## CaScO(AsO$_4$) (C2/c)
DFT-r2SCAN results
electron Fröhlich parameter α$_e$: 2.51
electron polaron binding energy: 159 meV
polaron effective mass m*$_p$ (electron): 0.85 m_0
averaged LO-phonon energy E$_{LO}$: 61 meV

## InAlAs$_2$ (R3m)
r2SCAN+rVV10 and r2SCAN results
electron Fröhlich parameter α$_e$: 0.114
electron polaron binding energy: 3.9 meV
polaron effective mass m*$_p$ (electron): 0.081 m_0
valence-band Fröhlich constant: 0.255
binding energy E$_{pol}$ of a hole polaron: 8.9 meV
hole effective mass including the polaron correction: 0.40 m_0

## 14H-SiC (P3m1)
DFT-r2SCAN results
electron Fröhlich parameter α$_e$: 0.459
electron polaron binding energy: 56 meV
polaron effective mass m*$_p$ (electron): 0.58 m_0

## Ba3WO6 (P21/c)
DFT-r2SCAN results
electron Fröhlich parameter α$_e$: 2.93
electron polaron binding energy: 176 meV
polaron effective mass m*$_p$ (electron): 1.5 m_0
averaged LO-phonon energy E$_{LO}$: 58 meV

## rubidium neodymium tetraphosphate (RbNdP$_4$O$_{12}$) (C2/c)
DFT-r2SCAN results
electron Fröhlich parameter α$_e$: 3.40
electron polaron binding energy: 165 meV
polaron effective mass m*$_p$ (electron): 1.1 m_0
averaged LO-phonon energy E$_{LO}$: 46 meV

## Ba$_2$Y(CO$_3$)$_2$F$_3$ (Pbcn)
DFT-r2SCAN results
electron Fröhlich parameter α$_e$: 8.98
averaged LO-phonon energy E$_{LO}$: 46 meV

## C2H9Ag2N2S3Sb (Pc)
r2SCAN+rVV10 and r2SCAN results
electron Fröhlich parameter α$_e$: 2.20
electron polaron binding energy: 69 meV
polaron effective mass m*$_p$ (electron): 2.0 m_0
averaged LO-phonon energy E$_{LO}$: 30 meV

## Mg$_2$RuH$_4$ (Cmcm)
DFT-r2SCAN results
electron Fröhlich parameter α$_e$: 1.44
electron polaron binding energy: 69 meV
polaron effective mass m*$_p$ (electron): 1.1 m_0
valence-band Fröhlich constant: 1.17
binding energy E$_{pol}$ of a hole polaron: 56 meV
hole effective mass including the polaron correction: 0.65 m_0

## Na2[B(OH)4]Cl (P4/nmm)
DFT-r2SCAN results
electron Fröhlich parameter α$_e$: 2.68
electron polaron binding energy: 148 meV
polaron effective mass m*$_p$ (electron): 0.85 m_0
valence-band Fröhlich constant: 9.07
averaged LO-phonon energy E$_{LO}$: 53 meV

## NaMg(SO$_4$)F (C2/c)
DFT-r2SCAN results
electron Fröhlich parameter α$_e$: 4.32
electron polaron binding energy: 214 meV
polaron effective mass m*$_p$ (electron): 1.5 m_0
valence-band Fröhlich constant: 17.7
averaged LO-phonon energy E$_{LO}$: 46 meV

## ZnGaAlSe$_4$ (I$\bar{4}$)
DFT-r2SCAN results
electron Fröhlich parameter α$_e$: 0.476
electron polaron binding energy: 16 meV
polaron effective mass m*$_p$ (electron): 0.21 m_0
valence-band Fröhlich constant: 1.08
binding energy E$_{pol}$ of a hole polaron: 36 meV
hole effective mass including the polaron correction: 1.2 m_0

## MoO3 (Pna21)
DFT-r2SCAN results
electron Fröhlich parameter α$_e$: 1.82
electron polaron binding energy: 136 meV
averaged LO-phonon energy E$_{LO}$: 75 meV

## Ta$_2$Pt$_3$S$_8$ (Pbam)
DFT-r2SCAN results
electron Fröhlich parameter α$_e$: 0.380
electron polaron binding energy: 6.6 meV
polaron effective mass m*$_p$ (electron): 0.58 m_0
valence-band Fröhlich constant: 0.662
binding energy E$_{pol}$ of a hole polaron: 12 meV
hole effective mass including the polaron correction: 2.2 m_0

## Ba$_2$SnS$_3$F$_2$ (Pnma)
DFT-r2SCAN results
electron Fröhlich parameter α$_e$: 3.03
electron polaron binding energy: 105 meV
averaged LO-phonon energy E$_{LO}$: 33 meV

## Zn2SnGeN4 (I-4)
DFT-r2SCAN results
electron Fröhlich parameter α$_e$: 0.324
electron polaron binding energy: 25 meV
polaron effective mass m*$_p$ (electron): 0.14 m_0
valence-band Fröhlich constant: 0.912
binding energy E$_{pol}$ of a hole polaron: 72 meV
hole effective mass including the polaron correction: 1.7 m_0

## RbLiZn$_2$O$_3$ (P4$_2$/mnm)
DFT-r2SCAN results
electron Fröhlich parameter α$_e$: 1.73
electron polaron binding energy: 93 meV
polaron effective mass m*$_p$ (electron): 0.47 m_0
valence-band Fröhlich constant: 5.04
binding energy E$_{pol}$ of a hole polaron: 285 meV
averaged LO-phonon energy E$_{LO}$: 53 meV

## SrCuPS$_4$ (I$\bar{4}$)
r2SCAN+rVV10 and r2SCAN results
electron Fröhlich parameter α$_e$: 4.04
electron polaron binding energy: 79 meV
averaged LO-phonon energy E$_{LO}$: 19 meV

## CuZn$_3$InS$_5$ (P1)
DFT-r2SCAN results
electron Fröhlich parameter α$_e$: 0.414
electron polaron binding energy: 16 meV
polaron effective mass m*$_p$ (electron): 0.20 m_0
valence-band Fröhlich constant: 1.12
binding energy E$_{pol}$ of a hole polaron: 44 meV
averaged LO-phonon energy E$_{LO}$: 39 meV

## AgScCr$_2$O$_8$ (I$\bar{4}$m2)
DFT-r2SCAN results
electron Fröhlich parameter α$_e$: 2.44
electron polaron binding energy: 122 meV
polaron effective mass m*$_p$ (electron): 2.3 m_0
valence-band Fröhlich constant: 3.20
binding energy E$_{pol}$ of a hole polaron: 162 meV
hole effective mass including the polaron correction: 4.8 m_0

## ZnAl$_2$Te$_3$Se (P1)
r2SCAN+rVV10 and r2SCAN results
electron Fröhlich parameter α$_e$: 0.375
electron polaron binding energy: 12 meV
polaron effective mass m*$_p$ (electron): 0.24 m_0
valence-band Fröhlich constant: 0.628
binding energy E$_{pol}$ of a hole polaron: 20 meV
averaged LO-phonon energy E$_{LO}$: 32 meV

## Pt$_2$SnS$_6$ (C2/m)
r2SCAN+rVV10 and r2SCAN results
electron Fröhlich parameter α$_e$: 0.406
electron polaron binding energy: 11 meV
polaron effective mass m*$_p$ (electron): 0.65 m_0
averaged LO-phonon energy E$_{LO}$: 27 meV

## Pb$_3$Zr$_2$TiO$_9$ (Cm)
DFT-r2SCAN results
electron Fröhlich parameter α$_e$: 3.02
electron polaron binding energy: 190 meV
valence-band Fröhlich constant: 2.21
binding energy E$_{pol}$ of a hole polaron: 137 meV
hole effective mass including the polaron correction: 1.2 m_0
averaged LO-phonon energy E$_{LO}$: 60 meV